Calculated properties

1. Ag1 Cl8 Cs1 V2 (P-3): HSE06 largest absolute integrated magnetization in any V atomic sphere 1.66 μ_B
2. Sr2CaO3 (P-3m1): r2SCAN constant-volume specific heat capacity at 298 K 0.501 J/(g K)
3. Ga2 La3 Mg1 (P4/mmm): r2SCAN interband ε_2 averaged over 800–2500 nm 43
4. O3 Ru1 Sr1 (C2/c): r2SCAN saturation magnetization 0.059 T, Fermi-level spin polarization -68 %; vs expt.: O3 Ru1 Sr1 (Pnma): saturation magnetisation = 0.2 T
5. Sr3CaBr8 (I4/mmm), +3% uniaxial strain along [001], other dimensions held: HSE06 softest optical mode frequency at q = 0 (negative if unstable) -32.03 cm-1
6. cubic AlAs(110)/orthorhombic Bi₂TeO₅(100) heterointerface: r²SCAN+rVV10 with HSE06 band edges valence band step from Bi₂TeO₅ to AlAs 1.90 eV, conduction band step from Bi₂TeO₅ to AlAs 0.79 eV
7. CaWB3 (P21/m): r2SCAN elastic stiffness constant C44 158 GPa, elastic stiffness constant C55 116 GPa, elastic stiffness constant C66 167 GPa, elastic stiffness constant C15 -12.5 GPa, elastic stiffness constant C25 17.5 GPa, elastic stiffness constant C35 46.1 GPa
8. Cr1 Ga1 Nb6 (Pm-3): r2SCAN modulus of rigidity (G) 84.8 GPa, elastic modulus 218 GPa, Poisson's ratio (μ) 0.28, D_calc 8.22 g/cc, K 168 GPa, A^U 0.23
9. Cd(OH)2 (Cm), electrons: HSE06+SOC S at carrier concentration 1e+18 cm⁻³ and T = 300 K -357 μV/K, S at carrier concentration 1e+19 cm⁻³ and T = 300 K -171 μV/K, S at carrier concentration 1e+20 cm⁻³ and T = 300 K -48 μV/K
10. Bi1 In2 Sb1 (I-42d): r2SCAN average volume per atom 36.8 Å3/atom
11. Co1 Ru1 Te6 W1 (P6₃mc): r²SCAN+rVV10 average volume per atom 24.6 Å3/atom
12. Ge1 P3 Rh6 Sc1 (P-6): r2SCAN resistivity–mean free path product along the worst axis 46.1 ×10⁻¹⁶ Ω m²
13. Zr2Ti3N6 (C2/m), (100) surface: r2SCAN surface energy per unit area 1.19 J/m^2
14. ordered Rb₂Se₀.₅Te₀.₅ (R-3m): AM05 (remark: doubtful: it includes the strain energy of another functional's geometry) heat of formation -1.00 eV/atom
15. Mg1 Sc14 Zr1 (Amm2): r2SCAN number of interstitial electrons per formula unit 0.40
16. Ba1 F1 Sn1 Te2 (P4/nmm): r²SCAN+rVV10 ratio of absorption cross-section to particle volume for a small sphere suspended in water at wavelengths of 400 to 700 nm 15 μm²/μm³, ratio of absorption cross-section to particle volume for a small sphere suspended in water at wavelengths of 700 to 1350 nm 4.6 μm²/μm³
17. AsOF (Cc), electrons: r²SCAN+SOC S at carrier concentration 1e+18 cm⁻³ and T = 600 K -687 μV/K, S at carrier concentration 1e+19 cm⁻³ and T = 600 K -489 μV/K, S at carrier concentration 1e+20 cm⁻³ and T = 600 K -300 μV/K, S at carrier concentration 1e+21 cm⁻³ and T = 600 K -142 μV/K
18. Ca1 Sc2 Zn6 (P6/mmm): r2SCAN modulus of rigidity (G) 45.0 GPa, elastic modulus 111 GPa, Poisson's ratio (μ) 0.24, D_calc 5.31 g/cc, K 67.8 GPa, A^U 0.52
19. Cs2 In1 Te2 Tl1 (Pm), superlattice, 1/1 stacking: MS2 computed band gap E_g 1.36 eV
20. Lu2ZnS4 (Fd-3m): r2SCAN magnetic moment 0.00 μB per atom
21. B1 YN, +1.5% equibiaxial strain in (001): WC softest optical mode frequency at q = 0 (negative if unstable) 129.8 cm-1
22. Cu3RhF9 (Cc): r2SCAN n-type DOS effective mass 18 m_0, effective density of states at the conduction band edge at room temperature 1.9e+21 per cm³, gap to the next-higher conduction band in the same spin channel 0.33 eV, m_h* (DOS) 27 m_0, effective valence band density of states (300 K) 3.5e+21 per cm³, energy offset ΔE to the next same-spin valence band 0.27 eV
23. tetragonal Zr₂Si(101) deposited on α-CaF₂(110): r²SCAN+rVV10 closest atomic contact across the interface 2.16 angstrom, interface dipole Δ 1.84 eV
24. Ni2 P2 Rb1 (I4/mmm): r2SCAN average volume per atom 19.7 Å3/atom